We ran BLYP on strontium yttrium oxide (Fd-3m) and found that its unit cell volume (Z = 8) is 980.4 Å³. We ran DFT-HSE06 on CuNiY₂C (P4/mmm) and found that its conventional cell volume (Z = 1) is 88.49 Å³ and its volume per atom is 17.70 Å³. We ran DFT-PBE on tantalum pentoxide (Cmmm) and found that its unit cell volume (Z = 2) is 198.3 Å³ and its volume per atom is 14.16 Å³. When ordered Ba₀.₅Sr₀.₅Cd₂P₂ (C2/m) is calculated with DFT-r2SCAN, the volume of the conventional unit cell is 498.2 Å³ and the number of atoms in the cell is 20. We ran DFT-r2SCAN on Ta₂Ba₄O₉ (P-6) and found that its unit-cell volume (Z = 1) is 267.9 Å³ and its volume per atom is 17.86 Å³. When NbRu (Cmmm) is calculated with MACE-MPA-0 (machine-learned potential), the unit cell volume (8 atoms) is 128.4 Å³. We ran DFT-PBEsol on VWTa₂P₄ (P-6m2) and found that its conventional cell volume (8 atoms) is 116.3 Å³. We ran DFT-HSE06 on NaCaBi (P4/nmm) and found that its cell volume (6 atoms) is 219.6 Å³ and its volume per atom is 36.60 Å³. When wurtzite GaAs (P63mc) is calculated with DFT-r2SCAN, the conventional cell volume is 91.02 Å³ and the number of atoms in the cell is 4. When Mo₅Nb₃ (Amm2) is calculated with DFT-HSE06, the cell volume is 259.0 Å³, the number of atoms in the cell is 16 and the volume per atom is 16.19 Å³. When AuK₄Cl₃ (Pm-3m) is calculated with N12-SX, the cell volume is 266.2 Å³ and the number of atoms in the cell is 8. When B₄NSb₃ (Pmm2) is calculated with DFT-PBE, the conventional cell volume is 119.5 Å³ and the number of atoms in the cell is 8. We ran DFT-r2SCAN on BiPbAu (P3m1) and found that its unit-cell volume (Z = 1) is 88.56 Å³ and its volume per atom is 29.52 Å³. We ran CHGNet 0.3.0 (machine-learned potential) on VTi₂HfO₈ (Cmmm) and found that its unit cell volume is 266.2 Å³ and its number of atoms in the cell is 24. We ran DFT-r2SCAN on SnCdNi₂Er₄ (I4/mcm) and found that its cell volume (Z = 4) is 740.8 Å³. We ran MS2 on NiRuSi₄ (C2/m) and found that its cell volume V (Z = 4) is 330.1 Å³.